| Compound | System | Method | Remark | Result | lab value |
|---|---|---|---|---|---|
| Au(111) coating on ScN(001) | - | r2SCAN+rVV10 with HSE06 band edges | - | n-type Schottky barrier 0.47 eV | - |
| Pt(111) [Fm-3m] on a ZrSe2(0001) [P-3m1] substrate | - | r2SCAN+rVV10 with HSE06 band edges | this method failed a lab check: a barrier's change between two metals on one substrate | n-type Schottky barrier 0.204 eV; p-type Schottky barrier 0.642 eV | - |
| Pt(111) coating on WO3(−101) | - | r2SCAN+rVV10 with HSE06 band edges | - | n-type Schottky barrier 0.11 eV | - |
| ThNi2(10-11) [P6/mmm] on an AlInN2(010) [Pmc21] [wurtzite (10-10)] substrate | - | r2SCAN+rVV10 with HSE06 band edges | this method failed a lab check: a barrier's change between two metals on one substrate | n-type Schottky barrier 0.46 eV; p-type Schottky barrier 2.06 eV | - |
| Cu(111)/monolayer MoSe2 | - | r2SCAN+rVV10 with HSE06 band edges | this method failed a lab check: a barrier's change between two contacts, against spectra | n-type Schottky barrier 0.588 eV; p-type Schottky barrier 1.22 eV | - |
| NiAl(110) [Pm-3m] on a LaSb5O12(10-14) [R-3m] substrate | - | r2SCAN+rVV10 with HSE06 band edges | this method failed a lab check: a barrier's change between two metals on one substrate | n-type Schottky barrier 1.34 eV; p-type Schottky barrier 3.37 eV | - |
| Bi4Se3(0001) [R-3m] on a CaMg2N2(0001) [P-3m1] substrate | - | r2SCAN+rVV10 with HSE06 band edges | this method failed a lab check: a barrier's change between two metals on one substrate | n-type Schottky barrier 2.83 eV; p-type Schottky barrier 0.47 eV | - |
| C(0001) [P63/mmc] on a HfSiO4(100) [I41/amd] substrate | - | r2SCAN+rVV10 with HSE06 band edges | this method failed a lab check: a barrier's change between two metals on one substrate | n-type Schottky barrier 2.58 eV; p-type Schottky barrier 4.71 eV | - |
| C54-TiSi2(111)/Si(001) interface with W substituted for Ti | at a coverage of 1.12 × 10¹⁴ atoms cm⁻² | DFT-r2SCAN | an idealized interface; this method failed its lab check | electron barrier height 0.32 eV; p-type Schottky barrier height 0.46 eV | - |
| Ta2C(01-11) [P-3m1] on a La2O3(110) [Ia-3] substrate | - | r2SCAN+rVV10 with HSE06 band edges | this method failed a lab check: a barrier's change between two metals on one substrate | n-type Schottky barrier 1.07 eV; p-type Schottky barrier 3.84 eV | - |
| Ni2In/4H-SiC(000-1) interface | - | r2SCAN with HSE06 band edges | this method failed its lab check | n-type Schottky barrier 1.55 eV; p-type Schottky barrier 1.59 eV | - |
| ZrN(100)/monolayer PdSe2 | - | r2SCAN+rVV10 with HSE06 band edges | the sheet didn't stay whole; this method failed a lab check: a barrier's change between two contacts, against spectra | n-type Schottky barrier 1.009 eV; p-type Schottky barrier 1.236 eV | - |
| Tb/3C-SiC(100) interface | - | r2SCAN with HSE06 band edges | this method failed its lab check; 4f levels left out | n-type Schottky barrier 0.50 eV; p-type Schottky barrier 1.72 eV | Tb on SiC (3C): Schottky barrier for electrons = 0.35 eV (n-type, as-deposited contact) |
| P63/mmc Nb2AlC(0001) on P21/c TaON(100) | - | r2SCAN+rVV10 with HSE06 band edges | this method failed a lab check: a barrier's change between two metals on one substrate | n-type Schottky barrier 0.24 eV; p-type Schottky barrier 2.84 eV | - |
| monolayer TiS3 on Ti(10-11) | - | r2SCAN+rVV10 with HSE06 band edges | the sheet didn't stay whole; this method failed a lab check: a barrier's change between two contacts, against spectra | n-type Schottky barrier 0.022 eV; p-type Schottky barrier 1.094 eV | - |
| Se in place of Si at the interface of C49-TiSi2(131) on Si(111) | 1.3×10¹⁴ per cm² | DFT-r2SCAN | a nearly equal site gives another shift; an idealized interface; this method failed its lab check | electron barrier height 0.31 eV; p-type Schottky barrier height 0.47 eV | - |